Formula; Space group; Functional; Remark; Result
NiPt2; C2/m, no. 12; r²SCAN; -; "unit cell volume (12 atoms) 168.1 Å³; volume per atom 14.01 Å³"
In2Ni2Ga2O9; Pbam; PBE+U; -; "unit cell volume 416.4 Å³; number of atoms in the cell 30; volume per atom 13.88 Å³"
K2SrTa2O7; I4/mmm; HSE06; -; "unit cell volume (Z = 2) 345.4 Å³; volume per atom 14.39 Å³"
In2GeTe4; R-3m, no. 166; rVV10; -; unit cell volume (hexagonal axes, 21 atoms) 664.9 Å³
Cs2TlBeI5; I4/mcm, no. 140; r2SCAN+rVV10; -; "unit cell volume 1515 Å³; number of formula units Z 4"
MoCo; R-3m, no. 166; EAM (force field); not the ground state; unit cell volume (hexagonal axes, 6 atoms) 84.19 Å³
Cs2LiScCl6; Fm-3m, no. 225; GGA-PBEsol; -; "unit cell volume 1044 Å³; number of formula units Z 4"
BaAgP; P63/mmc, no. 194; PET-OMAD-S (machine-learned potential); -; "unit cell volume 151.1 Å³; number of atoms in the cell 6"
TiHf2NbO8; Pmmm, no. 47; LDA; -; "unit cell volume 137.8 Å³; number of atoms in the cell 12; volume per atom 11.48 Å³"
WO3; Pm-3m; r²SCAN; -; "unit cell volume 54.72 Å³; number of formula units Z 1; volume per atom 13.68 Å³"
PuSb; P4/mmm, no. 123; r2SCAN+rVV10; -; "unit cell volume 54.18 Å³; number of atoms in the cell 2; volume per atom 27.09 Å³"
ReB4; P63/mmc; RPBE; -; "unit cell volume (10 atoms) 81.90 Å³; volume per atom 8.190 Å³"